Task: estimate the r2SCAN and r2SCAN+rVV10 result for Ba2MgSb2 [Cmc21].
Answer: largest Pockels coefficient 2.08 pm/V, largest n3r 53.8 pm/V and largest n3r over the permittivity along the field 3.63 pm/V

Task: estimate the r2SCAN meta-GGA result for SrGa<sub>4</sub>O<sub>7</sub> [Pmn2<sub>1</sub>].
Answer: largest Pockels coefficient 2.39 pm/V, largest n3r 13.5 pm/V and largest n3r over the permittivity along the field 1.17 pm/V

Task: estimate the r2SCAN and r2SCAN+rVV10 result for KF·2H<sub>2</sub>O [Pmc2<sub>1</sub>].
Answer: largest Pockels coefficient 0.70 pm/V, largest n3r 1.82 pm/V and largest n3r over the permittivity along the field 0.40 pm/V

Q: What does r2SCAN meta-GGA give for Mg2SnSiP4 [I-4]?
A: The largest Pockels coefficient is 3.30 pm/V, the largest n3r is 74.1 pm/V and the largest n3r over the permittivity along the field is 7.08 pm/V.